DFT results

When AcIn(PO4)2 (space group P-3) is calculated with r2SCAN, the cell volume (12 atoms) is 160.3 Å³.